Calculated properties

Task: estimate the r2SCAN meta-GGA result for green phase BaSm2CuO5.
Answer: net magnetic moment excluding 4f moments 0.00 μB per formula unit